Calculated properties

compound  theory  remark  result
a-Si0.72Ca0.17Y0.11O1.291N0.323  r2SCAN+rVV10  a learned potential made the glass; this method failed its lab check; its conductivities tend to be low  Allen-Feldman thermal conductivity at 100 K 0.412 W/m-K; Allen-Feldman thermal conductivity at 150 K 0.578 W/m-K; Allen-Feldman thermal conductivity at 200 K 0.694 W/m-K; Allen-Feldman thermal conductivity at 250 K 0.779 W/m-K; Allen-Feldman thermal conductivity at 400 K 0.928 W/m-K; Allen-Feldman thermal conductivity at 500 K 0.981 W/m-K
a-Si0.53Mg0.47O0.749N0.521  r2SCAN+rVV10  a learned potential made the glass; this method failed its lab check; its conductivities tend to be low  Allen-Feldman thermal conductivity at 100 K 0.515 W/m-K; Allen-Feldman thermal conductivity at 150 K 0.780 W/m-K; Allen-Feldman thermal conductivity at 200 K 0.968 W/m-K; Allen-Feldman thermal conductivity at 250 K 1.10 W/m-K; Allen-Feldman thermal conductivity at 400 K 1.32 W/m-K; Allen-Feldman thermal conductivity at 500 K 1.39 W/m-K
amorphous 71.8TiO2·28.2Nb2O5  r2SCAN+rVV10  a learned potential made the glass; this method failed its lab check; its conductivities tend to be low  Allen-Feldman thermal conductivity at 100 K 0.449 W/m-K; Allen-Feldman thermal conductivity at 150 K 0.634 W/m-K; Allen-Feldman thermal conductivity at 200 K 0.768 W/m-K; Allen-Feldman thermal conductivity at 250 K 0.864 W/m-K; Allen-Feldman thermal conductivity at 400 K 1.02 W/m-K; Allen-Feldman thermal conductivity at 500 K 1.07 W/m-K
amorphous In37Sn34Zn29 oxide  r2SCAN+rVV10  a learned potential made the glass; this method failed its lab check; its conductivities tend to be low  Allen-Feldman thermal conductivity at 600 K 0.897 W/m-K
amorphous Hf83Pb12Si5 oxide  r2SCAN+rVV10  a learned potential made the glass; this method failed its lab check; its conductivities tend to be low  Allen-Feldman thermal conductivity at 600 K 0.848 W/m-K
amorphous 67.5HfO2·32.5Sc2O3  r2SCAN+rVV10  a learned potential made the glass; this method failed its lab check; its conductivities tend to be low  Allen-Feldman thermal conductivity at 600 K 1.09 W/m-K
amorphous 75SiO2·25CaO  r2SCAN+rVV10  a learned potential made the glass; this method failed its lab check; its conductivities tend to be low  Allen-Feldman thermal conductivity at 100 K 0.433 W/m-K; Allen-Feldman thermal conductivity at 150 K 0.593 W/m-K; Allen-Feldman thermal conductivity at 200 K 0.701 W/m-K; Allen-Feldman thermal conductivity at 250 K 0.778 W/m-K; Allen-Feldman thermal conductivity at 400 K 0.915 W/m-K; Allen-Feldman thermal conductivity at 500 K 0.964 W/m-K
amorphous 79HfO2·9.2SiO2·9.2ZrO2·2.6Ta2O5  r2SCAN+rVV10  a learned potential made the glass; this method failed its lab check; its conductivities tend to be low  Allen-Feldman thermal conductivity at 600 K 0.997 W/m-K
amorphous 46.1SnO2·21.2In2O3·32.7SiO2  r2SCAN+rVV10  a learned potential made the glass; this method failed its lab check; its conductivities tend to be low  Allen-Feldman thermal conductivity at 600 K 0.761 W/m-K
amorphous Si60B26Al14 oxide  r2SCAN+rVV10  a learned potential made the glass; this method failed its lab check; its conductivities tend to be low  Allen-Feldman thermal conductivity at 600 K 0.971 W/m-K
a-In13Sb55Se32  r2SCAN+rVV10  a learned potential made the glass; this method failed its lab check; its conductivities tend to be low  Allen-Feldman thermal conductivity at 600 K 0.182 W/m-K
amorphous Si38H35N27 at 2.098 g/cm³  r2SCAN+rVV10  a learned potential made the glass; this method failed its lab check; its conductivities tend to be low  Allen-Feldman thermal conductivity at 600 K 0.792 W/m-K
amorphous 66ZrO2·8.2TiO2·3.1Nb2O5·22.7TeO2  r2SCAN+rVV10  a learned potential made the glass; this method failed its lab check; its conductivities tend to be low  Allen-Feldman thermal conductivity at 100 K 0.411 W/m-K; Allen-Feldman thermal conductivity at 150 K 0.580 W/m-K; Allen-Feldman thermal conductivity at 200 K 0.702 W/m-K; Allen-Feldman thermal conductivity at 250 K 0.789 W/m-K; Allen-Feldman thermal conductivity at 400 K 0.930 W/m-K; Allen-Feldman thermal conductivity at 500 K 0.973 W/m-K
amorphous 37.4ZrO2·7La2O3·55.6TeO2  r2SCAN+rVV10  a learned potential made the glass; this method failed its lab check; its conductivities tend to be low  Allen-Feldman thermal conductivity at 600 K 0.682 W/m-K
amorphous 81.7HfO2·14.8Nb2O5·3.6Bi2O3  r2SCAN+rVV10  a learned potential made the glass; this method failed its lab check; its conductivities tend to be low  Allen-Feldman thermal conductivity at 100 K 0.362 W/m-K; Allen-Feldman thermal conductivity at 150 K 0.500 W/m-K; Allen-Feldman thermal conductivity at 200 K 0.608 W/m-K; Allen-Feldman thermal conductivity at 250 K 0.688 W/m-K; Allen-Feldman thermal conductivity at 400 K 0.823 W/m-K; Allen-Feldman thermal conductivity at 500 K 0.865 W/m-K
a-Ge14Sb23Se63  r2SCAN+rVV10  a learned potential made the glass; this method failed its lab check; its conductivities tend to be low  Allen-Feldman thermal conductivity at 100 K 0.132 W/m-K; Allen-Feldman thermal conductivity at 150 K 0.140 W/m-K; Allen-Feldman thermal conductivity at 200 K 0.144 W/m-K; Allen-Feldman thermal conductivity at 250 K 0.145 W/m-K; Allen-Feldman thermal conductivity at 400 K 0.147 W/m-K; Allen-Feldman thermal conductivity at 500 K 0.148 W/m-K